First-principles data

TlUO3F in P21/m
functional: r²SCAN
principal EFG component Vzz at the Tl site: -2.62 ×10²¹ V/m²
EFG asymmetry (Tl): 0.40
principal EFG component Vzz at the U site: 53.1 ×10²¹ V/m²
EFG asymmetry (U): 0.03
principal EFG component Vzz at the F site: -3.19 ×10²¹ V/m²
EFG asymmetry (F): 0.94